Calculated properties

When BaGe (space group I41/amd) is calculated with r2SCAN meta-GGA, the worst-axis ρ0λ is 737 ×10⁻¹⁶ Ω m².
When infinite-layer LaNiO2 (uniaxial strain ε = +2.4% along [001]) is calculated with PBEsol+DMFT, the largest lasting magnetic moment of any d shell in the paramagnetic regime is 0.779 μB and the largest equal-time local magnetic moment of any d shell is 1.086 μB.